Computed values

MgSc6S8 (#2) / DFT-r2SCAN / computed E_gap 0.0 eV
PbSnTe2 (#160) / r2SCAN+rVV10 / coefficient of thermal expansion (CTE) in the a direction at room temperature 16.7 ppm/K / thermal expansion coefficient along the b axis at room temperature 16.7 ppm/K / lattice thermal expansion coefficient (1/c)(dc/dT) at room temperature 1.6 ppm/K
RuPdGa2 (#225), (110) facet, slab thickness = 6.4 Å / HSEsol (remark: doubtful: it includes the strain energy of another functional's geometry) / γ_surf 1.6 J m⁻²
LTO La2CuO4 / DFT-r2SCAN / E above hull 25 meV/atom / cohesive energy E_c 6.15 eV/atom / density 7.05 g/cm3 [expt.: density = 7.03 g/cm³ (single crystal, annealed in N2)]